{"compound": "cubic In₃O₄", "space_group": "Fd3̄m", "method": "r²SCAN", "unit-cell volume [Å³]": 795.2, "number of formula units Z": 8}
{"compound": "orthorhombic TiRuCoCu", "space_group": "Pmmm", "method": "MACE-MPA-0 (machine-learned potential)", "remark": "doubtful: it relaxed to a cell whose proportions differ from the given one's by over 8%", "unit-cell volume (Z = 1) [Å³]": 51.82}
{"compound": "monoclinic Sc₂Co₃Sn₂", "space_group": "Cm", "method": "PBEsol", "unit-cell volume [Å³]": 223.4, "number of atoms in the cell": 14, "volume per atom [Å³]": 15.96}
{"compound": "tetragonal ZrPdCuIn", "space_group": "P4/nmm", "method": "r²SCAN", "unit-cell volume [Å³]": 136.7, "number of formula units Z": 2}
{"compound": "orthorhombic ordered MgSn₀.₅Ge₀.₅N₂", "space_group": "Pmn2₁", "method": "PET-OMat-S+D3(BJ) (machine-learned potential)", "unit-cell volume (16 atoms) [Å³]": 204.8, "volume per atom [Å³]": 12.80}
{"compound": "Ga3As2N", "space_group": "Cmc21", "method": "PBEsol", "unit-cell volume [Å³]": 433.2, "number of formula units Z": 4}
{"compound": "cubic CaIr₃B", "space_group": "Pm3̄m", "method": "PBEsol", "unit-cell volume [Å³]": 71.91, "number of formula units Z": 1, "volume per atom [Å³]": 14.38}
{"compound": "PbO", "space_group": "Fm-3m", "method": "PBE", "unit-cell volume (Z = 4) [Å³]": 143.4, "volume per atom [Å³]": 17.92}
{"compound": "monoclinic BaCdP", "space_group": "C2/m", "method": "r2SCAN+rVV10", "unit-cell volume [Å³]": 349.6, "number of formula units Z": 4}
{"compound": "orthorhombic CuAuAgIn₂Sn", "space_group": "Pmm2", "method": "HSE06", "unit-cell volume (6 atoms) [Å³]": 131.4}
{"compound": "monoclinic Li₂NiMnTi₂O₈", "space_group": "C2/m", "method": "r2SCAN+U", "unit-cell volume (28 atoms) [Å³]": 287.0}
{"compound": "tetragonal Zr₂TaIn", "space_group": "P4/mmm", "method": "MS-PBEl", "unit-cell volume (Z = 1) [Å³]": 84.70, "volume per atom [Å³]": 21.17}
{"compound": "triclinic Li₃Ag₂F₆", "space_group": "P1", "method": "r²SCAN", "unit-cell volume (Z = 1) [Å³]": 133.9}
{"compound": "tetragonal Na₂MnKrI₄", "space_group": "I4̄2m", "method": "r²SCAN", "unit-cell volume [Å³]": 698.9, "number of atoms in the cell": 16, "volume per atom [Å³]": 43.68}
{"compound": "tetragonal FeCo₃Al₂", "space_group": "P4/mmm", "method": "r2SCAN+rVV10", "unit-cell volume [Å³]": 68.00, "number of formula units Z": 1}
{"compound": "AuGaS2", "space_group": "I-42d", "method": "PBEsol", "remark": "doubtful: two programs disagree under PBEsol", "unit-cell volume [Å³]": 331.7, "number of formula units Z": 4}
{"compound": "ScNiGa2", "space_group": "Cmcm", "method": "HISS", "unit-cell volume [Å³]": 243.2, "number of atoms in the cell": 16}
{"compound": "cubic LaNiBi", "space_group": "F4̄3m", "method": "r²SCAN", "unit-cell volume [Å³]": 301.4, "number of formula units Z": 4, "volume per atom [Å³]": 25.12}
{"compound": "triclinic Sc₂Hf₃GeSe₁₀", "space_group": "P1̄", "method": "r²SCAN", "unit-cell volume [Å³]": 416.2, "number of atoms in the cell": 16}
{"compound": "orthorhombic Cu₂SiS₂Se", "space_group": "Imm2", "method": "HSE06", "unit-cell volume [Å³]": 227.0, "number of atoms in the cell": 12}
{"compound": "Ca2Zn2SO3", "space_group": "Pmm2", "method": "PBEsol", "unit-cell volume (8 atoms) [Å³]": 109.8, "volume per atom [Å³]": 13.73}
{"compound": "orthorhombic Sr₄Mn₃O₁₀", "space_group": "Cmce", "method": "r2SCAN+U", "unit-cell volume [Å³]": 856.1, "number of formula units Z": 4}
{"compound": "Mo3S4Se2", "space_group": "Cm", "method": "PBE+D3(BJ)", "unit-cell volume (18 atoms) [Å³]": 324.2}
{"compound": "Na6VBr8", "space_group": "Fm-3m", "method": "r2SCAN+U+rVV10", "unit-cell volume [Å³]": 1598, "number of atoms in the cell": 60}
{"compound": "Cu2PdO3", "space_group": "C2/c", "method": "r²SCAN", "unit-cell volume [Å³]": 271.4, "number of atoms in the cell": 24}
{"compound": "cubic ordered CdTe₀.₈₇₅Se₀.₁₂₅", "space_group": "F4̄3m", "method": "r2SCAN+rVV10", "unit-cell volume [Å³]": 2163, "number of atoms in the cell": 64}
{"compound": "tetragonal LaCoGa₆", "space_group": "P4/mmm", "method": "rev-vdW-DF2", "unit-cell volume (Z = 1) [Å³]": 144.2}
{"compound": "tetragonal hafnium germanate", "space_group": "P4̄2₁m", "method": "PBEsol", "unit-cell volume (12 atoms) [Å³]": 130.5}
{"compound": "Fe3Co3Pb2C2", "space_group": "Pmmm", "method": "PET-OMat-S (machine-learned potential)", "unit-cell volume [Å³]": 118.5, "number of atoms in the cell": 10}
{"compound": "rhombohedral Mg₂Hg₃Zn₂Se₇", "space_group": "R3m", "method": "SevenNet-0 (machine-learned potential)", "unit-cell volume (hexagonal axes) [Å³]": 1161, "number of formula units Z": 3}
{"compound": "tetragonal KSrFeIrO₆", "space_group": "I4̄", "method": "r2SCAN+U", "unit-cell volume (Z = 2) [Å³]": 241.6}
{"compound": "tetragonal Sr₅Ca₄", "space_group": "I4/mmm", "method": "r²SCAN", "unit-cell volume (Z = 2) [Å³]": 905.4}